- HfPt9Zn2 (P4/mmm): r2SCAN states at the Fermi level 0.70 per eV per atom